DFT results

ZnSiN2 [P3m1]; PET-MAD-S 1.6 (machine-learned potential); cell volume V (Z = 1): 41.74 Å³
FeNiSi [Pnma]; DFT-PBE; cell volume V (12 atoms): 136.3 Å³